DFT results

Crystal & Space group & System & Theory & c-axis κ_l at room temperature obtained by solving the BTE at the HSE06 level [W/m-K] \\
\hline
AlScO3 perovskite & - & temperature: 300 & HSE & 11.67 \\
Ga2Te5 & No. 87 & temperature: 300 & HSE & 3.20 \\
Y2O2Se & No. 164 & temperature: 300 & HSE & 12.86 \\